Simulation summary

With r2SCAN+rVV10, we obtain for InS4Y8 (I4/m) a reflectance (450 nm) of 39 %, a reflectance (550 nm) of 42 %, a reflectance (633 nm) of 44 % and a reflectance (650 nm) of 45 %.